{"compound": "rhombohedral As1 Ga1 In1 P1", "space_group": "R3m", "method": "DFT-r2SCAN", "V/N [Å³/atom]": 24}
{"compound": "Fm-3m TiN(100) on Fm-3m Ir2P(100)", "method": "r2SCAN+rVV10", "shortest nearest-neighbour distance across the interface [Å]": 2.17, "ΔΦ (film relative to the substrate) [eV]": -2.30}
{"compound": "orthorhombic potassium calcium bromide", "space_group": "Cmcm", "system": "-2.25% biaxial strain in the (001) plane", "method": "DD-r2SCANH", "computed smallest direct gap [eV]": 7.438}
{"compound": "AgCd2TlS4", "space_group": "I-42m", "system": "Cl substituting for S, 1 in 16", "method": "DFT-HSE06", "remark": "doubtful: a missing or small moment may come from starting with too little spin, or none", "computed largest energy gap near the Fermi level [eV]": 0.762, "computed energy gap between occupied and unoccupied states [eV]": 0.000}
{"compound": "monoclinic Ag2 Ga1 In1 Se2 Te2", "space_group": "C2", "method": "r2SCAN+rVV10 and r2SCAN", "remark": "signs depend on the cell's orientation", "piezoelectric constant d14 [pC/N]": 2.1, "piezoelectric constant d16 [pC/N]": -10.6, "piezoelectric constant d21 [pC/N]": -1.5, "piezoelectric constant d22 [pC/N]": 0.5, "piezoelectric constant d23 [pC/N]": 0.8, "piezoelectric constant d25 [pC/N]": 2.4}
{"compound": "stannite Ag2CdSnS4", "system": "N atom occupying a S lattice site (N_S), in the growth that favours it most", "method": "r2SCAN+rVV10 with HSE06 band edges", "energy of defect formation with the Fermi level at the gap centre [eV]": 3.50}
{"compound": "Mn7Fe", "space_group": "Fm-3m", "method": "r2SCAN+DMFT at 600 K with a fixed double counting", "magnetic-ion character at the poorer band edge in DMFT, set to 0 if gapless or if a wide band determines the gap [%]": 0.00}
{"compound": "trigonal platinum indium selenide (Pt2InSe3)", "space_group": "P-3m1", "method": "DFT-r2SCAN", "avg. Im ε_inter for λ from 800 to 2500 nm": 31}
{"compound": "Bi2NiMnO6", "space_group": "P21/c", "method": "r2SCAN+U", "K/μ": 2.07, "longitudinal wave velocity [km s⁻¹]": 5.10, "shear-wave speed cs [km s⁻¹]": 2.76, "average sound velocity [km s⁻¹]": 3.08, "Debye temperature (ΘD) [K]": 405, "minimum lattice contribution to the thermal conductivity [W m⁻¹ K⁻¹]": 1.2}
{"compound": "tetragonal silver zinc lead selenide (Ag2ZnPbSe4)", "space_group": "I-4", "method": "PET-OMAD-S (machine-learned potential)", "single-crystal elastic constant C44 [GPa]": 23.39, "isotropic Poisson ratio (VRH)": 0.362, "vL (polycrystal) [km s⁻¹]": 3.377, "vt (polycrystal) [km s⁻¹]": 1.572, "Debye temperature from elastic wave velocities [K]": 177.1}
{"compound": "Hf4SnPN2", "space_group": "P-6m2", "method": "DFT (LDA)", "near-Fermi-level density of states (DOS, window half-width ≈ 0.2 eV) [states/eV per atom]": 0.292}
{"compound": "trigonal strontium metavanadate", "space_group": "P-31m", "system": "mobile holes (h⁺)", "method": "r2SCAN with spin–orbit coupling", "Seebeck coefficient (1e+18 cm⁻³ doping, 600 K) [μV K⁻¹]": 803, "Seebeck coefficient (1e+19 cm⁻³ doping, 600 K) [μV K⁻¹]": 605, "Seebeck coefficient (1e+20 cm⁻³ doping, 600 K) [μV K⁻¹]": 409, "Seebeck coefficient (1e+21 cm⁻³ doping, 600 K) [μV K⁻¹]": 225}